{"formula": "orthorhombic AgCl", "sg": "Cmcm, #63", "xc": "r²SCAN+rVV10", "net magnetic moment [μB per atom]": 0.00}
{"formula": "tetragonal Ag2MnInS4", "sg": "I-4, #82", "xc": "r2SCAN meta-GGA", "highest phonon frequency [cm-1]": 328, "mean phonon frequency [cm-1]": 172, "Debye temperature of the mean phonon frequency [K]": 331, "widest phonon gap [cm-1]": 46, "zero point energy [meV/atom]": 32.1, "isochoric specific heat at 298 K [J/(g K)]": 0.360}
{"formula": "orthorhombic Co2AgCu", "sg": "Pmma, #51", "xc": "SevenNet-l3i5 (machine-learned potential)", "volume [Å³ per atom]": 13.1}
{"formula": "TiPdBi", "sg": "I4/mmm", "xc": "r2SCAN meta-GGA", "sizes of spin moments (with spin-orbit coupling, Ti) [μB]": 0.83, "net spin moment (with spin-orbit coupling) [μB per formula unit]": 1.09}
{"formula": "a-In0.66Hf0.28Zn0.06O1.61", "xc": "r²SCAN+rVV10", "remark": "a learned potential made the glass", "mean Born charge (Hf) [e]": 4.85, "mean Born charge (In) [e]": 3.31, "mean Born charge (O) [e]": -2.29, "mean Born charge (Zn) [e]": 2.20}
{"formula": "Ga2TeS2", "sg": "I41md", "case": "holes", "xc": "HSE06 + spin-orbit coupling", "highest power factor over relaxation time (300 K) [×10¹⁰ W/(m K² s)]": 14, "highest power factor over relaxation time (600 K) [×10¹⁰ W/(m K² s)]": 20, "highest power factor over relaxation time (900 K) [×10¹⁰ W/(m K² s)]": 23}
{"formula": "Hg2SnSe4", "sg": "I-4", "case": "electrons", "xc": "HSE06 + spin-orbit coupling", "Seebeck coefficient at 600 K (doping 1e+18 per cm³) [μV/K]": -299, "Seebeck coefficient at 600 K (doping 1e+19 per cm³) [μV/K]": -130, "Seebeck coefficient at 600 K (doping 1e+20 per cm³) [μV/K]": -43}
{"formula": "Ag4Sn", "sg": "I4/m", "xc": "r2SCAN meta-GGA", "states at Fermi level with spin-orbit coupling [per eV per atom]": 0.26}
{"formula": "trigonal RaMgPH", "sg": "P3m1, #156", "xc": "r2SCAN meta-GGA", "remark": "without LO-TO splitting", "highest zone-center phonon frequency [cm⁻¹]": 1038}
{"formula": "orthorhombic Mg2Cd3AgCu2", "sg": "C222, #21", "xc": "SevenNet-l3i5 (machine-learned potential)", "bulk modulus [GPa]": 72}
{"formula": "cubic Mg8Pd9Sn8", "sg": "F-43m, #216", "xc": "r2SCAN meta-GGA", "volume [Å³ per atom]": 20.1}
{"formula": "rhombohedral SbAsTeSe2", "sg": "R3m, #160", "case": "substitutional Sn on the Sb site, under the most favorable growth conditions for the defect", "xc": "r²SCAN+rVV10 with HSE06 band edges", "formation energy with Fermi level in mid gap [eV]": 0.12}
{"formula": "orthorhombic Ca2AgSbS4", "sg": "Fmm2, #42", "xc": "r2SCAN meta-GGA", "polar well depth upper bound [meV/atom]": 29.9, "non-polar reference's energy above the crystal [meV/atom]": 29.9}
{"formula": "tetragonal TaNi2B2", "sg": "I4/mmm, #139", "xc": "HSE06 hybrid DFT", "remark": "doubtful: it includes the strain energy of another functional's geometry", "formation energy [eV per atom]": -0.52}
{"formula": "La6Sb2Te3S", "sg": "C2/m", "xc": "r²SCAN+rVV10", "nearest neighbours (La–S) [Å]": 2.94, "nearest neighbours (La–Sb) [Å]": 3.17, "nearest neighbours (La–Te) [Å]": 3.22}
{"formula": "rhombohedral MgMnTi2O6", "sg": "R3, #146", "xc": "r²SCAN+U", "energy above hull [meV/atom]": 3, "density [g/cm³]": 4.26}